Simulation summary

Task: estimate the PET-OMAD-S (machine-learned potential) result for Au2AlBSe4 in I-4, #82.
Answer: conventional cell volume (16 atoms) 337.8 Å³ and volume per atom 21.11 Å³